First-principles data

[PBE0] demicheleite-(I) (BiSI) (Pnma, No. 62) (remark: it relaxed far from the starting structure): unit cell volume (12 atoms) = 402.5 Å³
[r2SCAN] Mo2Tm2C3 (C2/m, No. 12): unit cell volume = 200.2 Å³, number of formula units Z = 2, volume per atom = 14.30 Å³
[r2SCAN] Au2ScRuO6 (Cmmm): unit cell volume = 308.0 Å³, number of atoms in the cell = 20
[PBE] Cu4Ta5Si4 (I4/m, No. 87): unit cell volume = 375.2 Å³, number of atoms in the cell = 26, volume per atom = 14.43 Å³